{"formula": "NbMoGe", "sg": "Pnma, orthorhombic", "xc": "r²SCAN", "Nb 4d PDOS at E_F (states/eV/Nb atom)": 0.91, "Mo 4d PDOS at E_F (states/eV/Mo atom)": 0.93, "Ge 4s PDOS at E_F (states/eV/Ge atom)": 0.011, "Ge 4p PDOS at E_F (states/eV/Ge atom)": 0.094}
{"formula": "Nb₂RuTe₄", "sg": "C2/m, monoclinic", "xc": "r²SCAN", "Ru 4d PDOS at E_F (states/eV/Ru atom)": 0.68, "Nb 4d PDOS at E_F (states/eV/Nb atom)": 0.64, "Te 5s PDOS at E_F (states/eV/Te atom)": 0.014, "Te 5p PDOS at E_F (states/eV/Te atom)": 0.14}
{"formula": "CsSrMn2Cl8", "sg": "P-3", "xc": "r2SCAN+U+rVV10", "Sr 4d PDOS at E_F (states/eV/Sr atom)": 0.057, "Mn 3d PDOS at E_F (states/eV/Mn atom)": 1.30, "Cl 3p PDOS at E_F (states/eV/Cl atom)": 0.65}
{"formula": "Mg₃RhAu₂Ga₃", "sg": "P6̄2m, hexagonal", "xc": "r²SCAN", "Rh 4d PDOS at E_F (states/eV/Rh atom)": 0.51, "Au 5d PDOS at E_F (states/eV/Au atom)": 0.053, "Ga 4s PDOS at E_F (states/eV/Ga atom)": 0.074, "Ga 4p PDOS at E_F (states/eV/Ga atom)": 0.43}
{"formula": "1T-tantalum(IV) sulfide", "xc": "r2SCAN+rVV10", "Ta 5d PDOS at E_F (states/eV/Ta atom)": 1.03, "S 3p PDOS at E_F (states/eV/S atom)": 0.18}
{"formula": "BaRh₂", "sg": "Fd3̄m, cubic", "xc": "r²SCAN", "Ba 5d PDOS at E_F (states/eV/Ba atom)": 0.15, "Rh 4d PDOS at E_F (states/eV/Rh atom)": 1.04}
{"formula": "Pd₃AuO₆", "sg": "Cmmm, orthorhombic", "xc": "r²SCAN", "Pd 4d PDOS at E_F (states/eV/Pd atom)": 0.23, "Au 5d PDOS at E_F (states/eV/Au atom)": 0.54, "O 2p PDOS at E_F (states/eV/O atom)": 0.16}
{"formula": "La₃Ni₃Ge₂", "sg": "Cmcm, orthorhombic", "xc": "r²SCAN", "La 5d PDOS at E_F (states/eV/La atom)": 0.58, "La 4f PDOS at E_F (states/eV/La atom)": 0.075, "Ni 3d PDOS at E_F (states/eV/Ni atom)": 0.51, "Ge 4s PDOS at E_F (states/eV/Ge atom)": 0.019, "Ge 4p PDOS at E_F (states/eV/Ge atom)": 0.46}
{"formula": "PtCuZn₄", "sg": "C2/m, monoclinic", "xc": "r²SCAN", "Pt 5d PDOS at E_F (states/eV/Pt atom)": 0.21, "Cu 3d PDOS at E_F (states/eV/Cu atom)": 0.090, "Zn 3d PDOS at E_F (states/eV/Zn atom)": 0.007}
{"formula": "Sr₆Pt₂In", "sg": "Immm, orthorhombic", "xc": "r²SCAN", "Sr 4d PDOS at E_F (states/eV/Sr atom)": 0.52, "Pt 5d PDOS at E_F (states/eV/Pt atom)": 0.11, "In 5s PDOS at E_F (states/eV/In atom)": 0.020, "In 5p PDOS at E_F (states/eV/In atom)": 0.82}
{"formula": "ScRuGe", "sg": "P6̄2m, hexagonal", "xc": "r²SCAN", "Sc 3d PDOS at E_F (states/eV/Sc atom)": 0.22, "Ru 4d PDOS at E_F (states/eV/Ru atom)": 0.42, "Ge 4s PDOS at E_F (states/eV/Ge atom)": 0.012, "Ge 4p PDOS at E_F (states/eV/Ge atom)": 0.14}
{"formula": "Au₂P₃", "sg": "C2/m, monoclinic", "xc": "r²SCAN", "Au 5d PDOS at E_F (states/eV/Au atom)": 0.010, "P 3p PDOS at E_F (states/eV/P atom)": 0.010}
{"formula": "YFe4Al8", "sg": "I4/mmm", "xc": "r²SCAN", "Y 4d PDOS at E_F (states/eV/Y atom)": 0.53, "Fe 3d PDOS at E_F (states/eV/Fe atom)": 0.90, "Al 3p PDOS at E_F (states/eV/Al atom)": 0.19}
{"formula": "Sr₂Ag₇Al₁₂", "sg": "P6̄, hexagonal", "xc": "r²SCAN", "Sr 4d PDOS at E_F (states/eV/Sr atom)": 0.39, "Ag 4d PDOS at E_F (states/eV/Ag atom)": 0.071, "Al 3p PDOS at E_F (states/eV/Al atom)": 0.33}
{"formula": "Sc₅Ru", "sg": "C2/m, monoclinic", "xc": "r²SCAN", "Sc 3d PDOS at E_F (states/eV/Sc atom)": 0.75, "Ru 4d PDOS at E_F (states/eV/Ru atom)": 0.16}
{"formula": "CuNiPtS₄", "sg": "Imma, orthorhombic", "xc": "r²SCAN", "Cu 3d PDOS at E_F (states/eV/Cu atom)": 0.16, "Ni 3d PDOS at E_F (states/eV/Ni atom)": 0.39, "Pt 5d PDOS at E_F (states/eV/Pt atom)": 0.054, "S 3p PDOS at E_F (states/eV/S atom)": 0.25}
{"formula": "rocksalt holmium monophosphide", "xc": "r²SCAN", "Ho 5d PDOS at E_F (states/eV/Ho atom)": 0.076, "P 3p PDOS at E_F (states/eV/P atom)": 0.079}
{"formula": "MgPd₂Zn₂", "sg": "P4/mbm, tetragonal", "xc": "r²SCAN", "Pd 4d PDOS at E_F (states/eV/Pd atom)": 0.18, "Zn 3d PDOS at E_F (states/eV/Zn atom)": 0.006}
{"formula": "Ba₆MgAu₂", "sg": "Immm, orthorhombic", "xc": "r²SCAN", "Ba 5d PDOS at E_F (states/eV/Ba atom)": 0.80, "Au 5d PDOS at E_F (states/eV/Au atom)": 0.029}
{"formula": "Sc3Mg", "sg": "P4/mmm", "xc": "r²SCAN", "Sc 3d PDOS at E_F (states/eV/Sc atom)": 0.73}
{"formula": "CaLa₂Pt", "sg": "Cmcm, orthorhombic", "xc": "r²SCAN", "Ca 3d PDOS at E_F (states/eV/Ca atom)": 0.50, "La 5d PDOS at E_F (states/eV/La atom)": 1.09, "La 4f PDOS at E_F (states/eV/La atom)": 0.096, "Pt 5d PDOS at E_F (states/eV/Pt atom)": 0.18}
{"formula": "La₂InSn", "sg": "Amm2, orthorhombic", "xc": "r²SCAN", "La 5d PDOS at E_F (states/eV/La atom)": 0.76, "La 4f PDOS at E_F (states/eV/La atom)": 0.049, "In 5s PDOS at E_F (states/eV/In atom)": 0.012, "In 5p PDOS at E_F (states/eV/In atom)": 0.22, "Sn 5s PDOS at E_F (states/eV/Sn atom)": 0.010, "Sn 5p PDOS at E_F (states/eV/Sn atom)": 0.12}
{"formula": "ZnFe(PO₄)₂", "sg": "P2₁/m, monoclinic", "xc": "r2SCAN+U", "Zn 3d PDOS at E_F (states/eV/Zn atom)": 0.19, "Fe 3d PDOS at E_F (states/eV/Fe atom)": 0.19, "P 3p PDOS at E_F (states/eV/P atom)": 0.005, "O 2p PDOS at E_F (states/eV/O atom)": 0.31}
{"formula": "Ni₅Cu", "sg": "Amm2, orthorhombic", "xc": "r²SCAN", "Ni 3d PDOS at E_F (states/eV/Ni atom)": 1.35, "Cu 3d PDOS at E_F (states/eV/Cu atom)": 0.20}
{"formula": "LaAcRh₄", "sg": "F4̄3m, cubic", "xc": "r²SCAN", "La 5d PDOS at E_F (states/eV/La atom)": 0.20, "La 4f PDOS at E_F (states/eV/La atom)": 0.032, "Ac 6d PDOS at E_F (states/eV/Ac atom)": 0.19, "Ac 5f PDOS at E_F (states/eV/Ac atom)": 0.053, "Rh 4d PDOS at E_F (states/eV/Rh atom)": 0.45}
{"formula": "Er₃Fe₄Ge₄", "sg": "Immm, orthorhombic", "xc": "r²SCAN", "Er 5d PDOS at E_F (states/eV/Er atom)": 0.47, "Fe 3d PDOS at E_F (states/eV/Fe atom)": 0.88, "Ge 4s PDOS at E_F (states/eV/Ge atom)": 0.011, "Ge 4p PDOS at E_F (states/eV/Ge atom)": 0.14}
{"formula": "Pt₉CuAl₂", "sg": "P4/mmm, tetragonal", "xc": "r²SCAN", "Pt 5d PDOS at E_F (states/eV/Pt atom)": 0.90, "Cu 3d PDOS at E_F (states/eV/Cu atom)": 0.47, "Al 3p PDOS at E_F (states/eV/Al atom)": 0.13}
{"formula": "LaNiIn4", "sg": "Cmcm", "xc": "r²SCAN", "La 5d PDOS at E_F (states/eV/La atom)": 0.52, "La 4f PDOS at E_F (states/eV/La atom)": 0.11, "Ni 3d PDOS at E_F (states/eV/Ni atom)": 0.37, "In 5s PDOS at E_F (states/eV/In atom)": 0.055, "In 5p PDOS at E_F (states/eV/In atom)": 0.23}
{"formula": "Ag₃Mg₄Mo₆O₂₄", "sg": "P1̄, triclinic", "xc": "r²SCAN", "Ag 4d PDOS at E_F (states/eV/Ag atom)": 1.47, "Mo 4d PDOS at E_F (states/eV/Mo atom)": 0.063, "O 2p PDOS at E_F (states/eV/O atom)": 0.14}
{"formula": "La₄Au₃In", "sg": "Pmm2, orthorhombic", "xc": "r²SCAN", "La 5d PDOS at E_F (states/eV/La atom)": 0.98, "La 4f PDOS at E_F (states/eV/La atom)": 0.12, "Au 5d PDOS at E_F (states/eV/Au atom)": 0.057, "In 5s PDOS at E_F (states/eV/In atom)": 0.034, "In 5p PDOS at E_F (states/eV/In atom)": 0.73}
{"formula": "Zr₃RuCu", "sg": "Cmcm, orthorhombic", "xc": "r²SCAN", "Zr 4d PDOS at E_F (states/eV/Zr atom)": 0.94, "Ru 4d PDOS at E_F (states/eV/Ru atom)": 0.38, "Cu 3d PDOS at E_F (states/eV/Cu atom)": 0.19}
{"formula": "Ba₂Mg₃In₅", "sg": "Ibam, orthorhombic", "xc": "r²SCAN", "Ba 5d PDOS at E_F (states/eV/Ba atom)": 0.43, "In 5s PDOS at E_F (states/eV/In atom)": 0.051, "In 5p PDOS at E_F (states/eV/In atom)": 0.45}